GGA-PBEsol run on ZrHf2NaO6 [Cm] finished: unit-cell volume = 249.0 Å³, number of atoms in the cell = 20